{"compound": "Zn3MgSb8O16", "space_group": "C222", "method": "r2SCAN+rVV10", "net moment [μB/atom]": 0.00}
{"compound": "scheelite-type hafnium(IV) silicate", "space_group": "I41/a", "system": "electrons as charge carriers", "method": "HSE06+SOC", "Seebeck coefficient at 600 K (doping 1e+18 per cm³) [μV/K]": -832, "Seebeck coefficient at 600 K (doping 1e+19 per cm³) [μV/K]": -633, "Seebeck coefficient at 600 K (doping 1e+20 per cm³) [μV/K]": -435, "Seebeck coefficient at 600 K (doping 1e+21 per cm³) [μV/K]": -236}
{"compound": "GaZn2Pt", "space_group": "P63/mmc", "method": "r²SCAN", "colour CIELAB (L*)": 75, "colour CIELAB (a*)": 3, "colour CIELAB (b*)": -5, "colour CIELAB (C*)": 5}
{"compound": "Y3Zn3Ga2", "space_group": "Cmcm", "method": "r²SCAN", "electrons per atom (filled shells, Y 4d)": 2.2, "band centre from the Fermi level (filled shells, Y 4d) [eV]": -1.94, "electrons per atom (filled shells, Zn 3d)": 9.9, "band centre from the Fermi level (filled shells, Zn 3d) [eV]": -7.36, "electrons per atom (filled shells, Ga 4s)": 1.3, "band centre from the Fermi level (filled shells, Ga 4s) [eV]": -6.62}